At the r²SCAN level, Tl2AsBi [I-42d] shows a unit cell volume (16 atoms) of 570.0 Å³.
According to r²SCAN, InGaB3As5 [Cm] has a unit cell volume (Z = 2) of 356.2 Å³.